DFT results

[LDA] hafnium(IV) selenide (HfSe2) (#194): volume of the conventional unit cell (Z = 2) = 139.3 Å³
[r2SCAN] ThNiAl intermetallic (#189): volume of the conventional unit cell (Z = 3) = 174.0 Å³
[PET-MAD-S 1.6 (machine-learned potential)] palladium diselenide (PdSe2) (#205): volume of the conventional unit cell (12 atoms) = 245.8 Å³
[r2SCAN] Ba2Sr3Al5Ge (barium strontium aluminum germanide) (#187): volume of the conventional unit cell (11 atoms) = 322.1 Å³
[PET-MAD-S 1.6 (machine-learned potential)] Ag5Bi3Sb4 (Pmm2): volume of the conventional unit cell = 303.3 Å³, number of atoms in the cell = 12
[AM05] CaAl2ZrO6 (calcium aluminum zirconium oxide) (#123): volume of the conventional unit cell (10 atoms) = 98.00 Å³
[r2SCAN] LuMoO4 (P-1): volume of the conventional unit cell = 156.0 Å³, number of formula units Z = 2
[PBEsol] Ba2SrMgTe4 (P2/m): volume of the conventional unit cell (Z = 1) = 289.8 Å³